DFT results

When HoInSe2 (R-3m) is calculated with PET-OMat-S (machine-learned potential), the unit cell volume (hexagonal axes, 12 atoms) is 344.3 Å³ and the volume per atom is 28.69 Å³.

We ran GGA-PBEsol on HfS2 (P2_1/c) and found that its unit cell volume (12 atoms) is 232.6 Å³.

When rock-salt RbI (Fm-3m) is calculated with r²SCAN, the unit cell volume is 405.2 Å³ and the number of formula units Z is 4.

We ran r2SCAN+rVV10 on CaMo6S8 (R-3) and found that its volume of the conventional unit cell (hexagonal axes, Z = 3) is 825.3 Å³.

When YbPb (P4/mmm) is calculated with r²SCAN, the conventional cell volume is 56.62 Å³ and the number of atoms in the cell is 2.

When MnGeSe3 (P2_1/m) is calculated with r2SCAN+rVV10, the cell volume (Z = 2) is 217.7 Å³.

We ran r²SCAN on FeRh6In3 (P2_1/m) and found that its unit-cell volume is 308.6 Å³ and its number of formula units Z is 2.

We ran MS0 on Zr3Te (Pm-3m) and found that its volume of the conventional unit cell is 86.65 Å³, its number of atoms in the cell is 4 and its volume per atom is 21.66 Å³.

We ran PET-MAD-S 1.6 (machine-learned potential) on Zn2PdAl (F-43m) and found that its cell volume V (16 atoms) is 226.6 Å³.

When FeSi-type RuSi (P213) is calculated with r²SCAN, the cell volume V is 104.1 Å³ and the number of atoms in the cell is 8.

We ran r²SCAN on inverse spinel Zn2SnO4 (Imma) and found that its cell volume (28 atoms) is 325.1 Å³ and its volume per atom is 11.61 Å³.

We ran r²SCAN on ScPtGe (Pnma) and found that its cell volume (12 atoms) is 208.3 Å³.

We ran optB86b-vdW on Li2SnO2 (P2_1/m) and found that its volume of the conventional unit cell (Z = 2) is 137.5 Å³ and its volume per atom is 13.75 Å³.

We ran GGA-PBEsol on MnZn3O4 (P-43m) and found that its cell volume (Z = 1) is 96.15 Å³.

When K2PbSnAs2 (P3m1) is calculated with GGA-PBEsol, the cell volume is 189.5 Å³, the number of atoms in the cell is 6 and the volume per atom is 31.59 Å³.

When NaAgGa2O4 (P-3m1) is calculated with r²SCAN, the conventional cell volume is 88.64 Å³ and the number of atoms in the cell is 8.